crystal & symmetry & system & theory & remark & result \\
\hline
YCu3S3 & R-3 & - & r²SCAN & - & average ħω_LO 34 meV \\
WMoS4 & Cmm2 & - & HSE06+SOC & - & ratio of electrical conductivity to relaxation time at 900 K without doping 0.00087 ×10¹⁸ per Ω m s \\
Sr$_2$Zn$_2$O$_2$TeS & P3m1 & - & r²SCAN & signs depend on the cell's orientation & piezoelectric matrix element e$_{15}$ (stress-charge form) -0.40 C/m2; piezoelectric matrix element e$_{22}$ (stress-charge form) 0.16 C/m2; piezoelectric matrix element e$_{31}$ (stress-charge form) -0.35 C/m2; piezoelectric matrix element e$_{33}$ (stress-charge form) 0.19 C/m2 \\
Y$_2$MgVO$_6$ & P2$_1$/c & (001)-oriented surface, terminated by 1.5 O (out of 2 O) over MgV and, on the other side, terminated by 0.5 O (out of 2 O) over Y$_2$O$_2$, 2 O, MgV, 2 O, Y$_2$O$_2$, 2 O and MgV & r²SCAN+U & - & γ$_{avg}$ 1.64 J m-2; filled surface-state level above E$_v$ 0.38 eV; half the trace of the mean surface stress tensor (tensile positive) 1.0 N/m \\
Nd4S3Br6 & C2/c & - & HSE & - & high-frequency dielectric constant 4.81; index of refraction 2.19; birefringence 0.093; sub-bandgap reflectance 0.140; electronic polarizability 48.0 Å³ per formula unit \\
In$_2$AgAuAs$_4$ & P-1 & - & GGA-PBEsol & - & cell length a 3.665 angstrom; lattice parameter b 4.276 angstrom; c 6.088 angstrom; crystallographic density D$_x$ 8.003 g/cc; mean NN distance 2.582 angstrom; average distance d$_{avg}$ from Au to the 6 nearest atoms 2.715 angstrom \\
Ni$_2$Cu$_3$Ga$_8$ & Cmmm & - & r²SCAN & - & crystallographic density D$_x$ 7.63 g/cc; formation energy with respect to competing phases 30 meV per atom; crystal binding energy relative to isolated atoms 3.56 eV per atom; N(E$_F$) 0.28 per eV per atom \\
VB$_2$(10-11)/MoO$_3$(100) & - & - & r²SCAN+rVV10 & this method failed a lab check: work of separation & ideal work of separation 1.19 J m-2 \\
Sr$_2$CuZnO$_4$ & P4/mmm & fixed Ba$_2$CuZnO$_4$ cell & vdW-DF-cx & - & density of states within about 0.2 eV of the Fermi energy 0.091 states/eV per atom \\
ordered Mg$_{0.5}$Cd$_{0.5}$O & R-3m & - & MACE-MPA-0 (machine-learned potential) & - & formation energy from the elements -1.95 eV per atom \\
DyPtSn & P-62m & - & r²SCAN & - & zz component of the Sn electric-field-gradient tensor in its principal axis system 7.96 ×10²¹ V/m²; electric field gradient asymmetry η at the tin nucleus 0.54 \\
Cu$_5$PuBr$_{12}$ & C2/m & - & r²SCAN+U+rVV10 & - & net magnetic moment μ 0.39 μB/atom \\
ZrRh$_7$ & Fm-3m & - & r²SCAN & - & Zr 4d partial density of states at the Fermi level per eV per Zr atom 0.28; Rh 4d partial density of states at the Fermi level per eV per Rh atom 0.87 \\
Sr$_2$ZrGeO$_6$ & Fm-3m & - & HSE & - & high-frequency dielectric constant 3.91; index of refraction 1.98; birefringence 0.000; sub-bandgap reflectance 0.108; electronic polarizability 14.6 Å³ per formula unit \\
RbNaTiO$_3$ & C2/c & - & r²SCAN shifted to the HSE06 gap & - & long-wavelength refractive index 1.80; high-frequency dielectric constant 3.25; index of refraction n for 589 nm light 1.83; optical birefringence (λ → ∞) 0.091; birefringence at 589 nm 0.096; V-number 36 \\
Cs$_2$KLiSe$_2$ & Ibam & - & r²SCAN+rVV10 & - & electron effective mass m$_n$* (density of states) 0.30 m0; electron effective density of states (Nc) at 300 K 4.1e+18 cm⁻³; energy difference between the first and second conduction bands 0.10 eV; effective mass of a hole (m*$_h$) 2.1 m0; valence band DOS mass 5.6 m0; effective valence band density of states (300 K) 3.3e+20 cm⁻³ \\